DFT results

* Ag4Se2F in Cmcm: r2SCAN meta-GGA hull distance 35 meV atom⁻¹, crystal binding energy relative to isolated atoms 2.89 eV atom⁻¹, N(E_F) 0.22 per eV per atom, bare linear specific-heat coefficient γ_b 3.64 mJ/(mol K²), density ρ 7.54 g/cc
* W2CoRh in I4/mmm, #139: r2SCAN meta-GGA hull distance 140 meV atom⁻¹, crystal binding energy relative to isolated atoms 6.49 eV atom⁻¹, N(E_F) 0.51 per eV per atom, bare linear specific-heat coefficient γ_b 4.80 mJ/(mol K²), density ρ 15.84 g/cc, SOC-corrected formation energy 0.055 eV atom⁻¹
* Mg2Pd6Cu in P42/mnm, #136: r2SCAN meta-GGA hull distance 4 meV atom⁻¹, crystal binding energy relative to isolated atoms 3.98 eV atom⁻¹, N(E_F) 0.21 per eV per atom, bare linear specific-heat coefficient γ_b 4.41 mJ/(mol K²), density ρ 9.39 g/cc
* TiV5Pd2 in P-4m2, #115: r2SCAN meta-GGA hull distance 59 meV atom⁻¹, crystal binding energy relative to isolated atoms 4.72 eV atom⁻¹, N(E_F) 0.97 per eV per atom, bare linear specific-heat coefficient γ_b 18.24 mJ/(mol K²), density ρ 7.55 g/cc
* ScPtAg2 in I4/mmm: r2SCAN meta-GGA hull distance 85 meV atom⁻¹, crystal binding energy relative to isolated atoms 4.44 eV atom⁻¹, N(E_F) 0.40 per eV per atom, bare linear specific-heat coefficient γ_b 3.72 mJ/(mol K²), density ρ 11.07 g/cc, SOC-corrected formation energy -0.559 eV atom⁻¹
* Ba2RhN in P4/mmm: r²SCAN+rVV10 hull distance 5 meV atom⁻¹, crystal binding energy relative to isolated atoms 4.31 eV atom⁻¹, N(E_F) 0.61 per eV per atom, bare linear specific-heat coefficient γ_b 5.72 mJ/(mol K²), density ρ 5.37 g/cc
* LaCuZn2Ga in Imm2, #44: r2SCAN meta-GGA hull distance 55 meV atom⁻¹, crystal binding energy relative to isolated atoms 3.13 eV atom⁻¹, N(E_F) 0.61 per eV per atom, bare linear specific-heat coefficient γ_b 7.20 mJ/(mol K²), density ρ 7.09 g/cc
* Ag4ZnGa in Pnma, #62: r2SCAN meta-GGA hull distance 0.0 meV atom⁻¹, crystal binding energy relative to isolated atoms 2.67 eV atom⁻¹, N(E_F) 0.22 per eV per atom, bare linear specific-heat coefficient γ_b 3.12 mJ/(mol K²), density ρ 9.55 g/cc